Simulation summary

r2SCAN predicts that KTe [Pbam] has a unit-cell volume (8 atoms) of 288.6 Å³ and a volume per atom of 36.08 Å³. HSE06 gives KBaP [F-43m] a volume of the conventional unit cell (Z = 4) of 444.2 Å³. r2SCAN gives Y<sub>2</sub>ZnSe [Cmcm] a unit-cell volume (Z = 4) of 381.4 Å³ and a volume per atom of 23.84 Å³. r2SCAN+rVV10 predicts that HgTaS<sub>2</sub> [P-6m2] has a unit-cell volume (Z = 1) of 85.60 Å³. r2SCAN gives Mg<sub>2</sub>Cu<sub>2</sub>In [P4/mbm] a unit-cell volume (10 atoms) of 171.7 Å³ and a volume per atom of 17.17 Å³. PBEsol predicts that K<sub>2</sub>CdH<sub>4</sub> [I4/mmm] has a cell volume V of 223.6 Å³ and a number of atoms in the cell of 14. rev-vdW-DF2 gives α-TiCl3 [R-3] a unit cell volume (hexagonal axes) of 534.9 Å³ and a number of formula units Z of 6. PBE gives BiScO3 [I4/mcm] a volume of the unit cell of 266.2 Å³ and a number of atoms in the cell of 20. r2SCAN predicts that Pd<sub>5</sub>AgAu<sub>3</sub>In [C2/m] has a unit cell volume (40 atoms) of 653.2 Å³ and a volume per atom of 16.33 Å³. PBEsol predicts that Hf2NbC2 [C2/c] has a volume of the conventional unit cell of 281.4 Å³ and a number of atoms in the cell of 20. r2SCAN predicts that Y<sub>2</sub>O<sub>2</sub>(O<sub>2</sub>) [P-3m1] has a volume of the conventional unit cell (Z = 1) of 81.72 Å³. r2SCAN predicts that Rb<sub>2</sub>Te<sub>5</sub> [C2/m] has a conventional cell volume (14 atoms) of 564.6 Å³ and a volume per atom of 40.33 Å³. r2SCAN predicts that Mg<sub>15</sub>Ti<sub>16</sub>RuO<sub>48</sub> [R3] has a unit cell volume (hexagonal axes, 240 atoms) of 2453 Å³. PBEsol gives Na<sub>4</sub>Sb<sub>3</sub>Br<sub>3</sub> [Cm] a unit-cell volume of 666.8 Å³ and a number of formula units Z of 2. PET-OMAD-S (machine-learned potential) gives Al<sub>5</sub>N<sub>3</sub>P<sub>2</sub> [R-3m] a unit-cell volume (hexagonal axes) of 327.1 Å³ and a number of atoms in the cell of 30. PET-OMat-S (machine-learned potential) gives CdSnSeTe [R-3m] a unit-cell volume (hexagonal axes, 24 atoms) of 678.3 Å³. Buckingham (force field) predicts that TiO<sub>2</sub>-B has a unit-cell volume (24 atoms) of 286.5 Å³. PBEsol gives In<sub>2</sub>Hf<sub>2</sub>O<sub>7</sub> [C2/m] a unit cell volume of 328.9 Å³ and a number of formula units Z of 2. optB88-vdW predicts that B2 CsI has a volume of the unit cell (2 atoms) of 94.00 Å³. r2SCAN predicts that NaAlO<sub>2</sub> [P4/nmm] has a volume of the conventional unit cell of 95.84 Å³ and a number of atoms in the cell of 8. r2SCAN predicts that CsAlSn<sub>4</sub>Ge [Fdd2] has a unit cell volume of 1855 Å³, a number of formula units Z of 8 and a volume per atom of 33.12 Å³. r2SCAN gives V2CrN [P63/mmc] (remark: doubtful: a missing or small moment may come from starting with too little spin, or none) a volume of the unit cell (Z = 2) of 86.50 Å³ and a volume per atom of 10.81 Å³. PBE+D3(BJ) predicts that ordered Sn<sub>0.5</sub>Si<sub>0.5</sub>O<sub>2</sub> [C222<sub>1</sub>] has a volume of the conventional unit cell (24 atoms) of 372.5 Å³. SG4 gives Sc<sub>2</sub>GeTe [P6<sub>3</sub>/mmc] a volume of the conventional unit cell (Z = 2) of 179.4 Å³. PBEsol gives TiMo<sub>5</sub> [P2/m] a conventional cell volume of 91.58 Å³ and a number of formula units Z of 1. r2SCAN+rVV10 predicts that Y<sub>3</sub>ZrN<sub>4</sub> [Cmmm] has a unit cell volume (Z = 2) of 219.8 Å³. r2SCAN gives Ag<sub>3</sub>SCl [R32] a unit cell volume (hexagonal axes, 15 atoms) of 331.8 Å³. vdW-DF2 predicts that Sr2Ru4Si3Ge [Amm2] has a conventional cell volume of 407.6 Å³, a number of formula units Z of 2 and a volume per atom of 20.38 Å³. optB88-vdW gives KNaCu<sub>2</sub>Te<sub>2</sub> [P-3m1] a unit cell volume of 155.4 Å³ and a number of formula units Z of 1. r2SCAN predicts that PtGe2O6 [Pbcn] has a cell volume of 348.8 Å³ and a number of formula units Z of 4. EAM (force field) gives Ta<sub>2</sub>Co [I4/mcm] a unit cell volume (Z = 4) of 188.8 Å³. PBEsol gives marcasite-type FeSe<sub>2</sub> (remark: doubtful) a unit cell volume of 95.92 Å³ and a number of atoms in the cell of 6.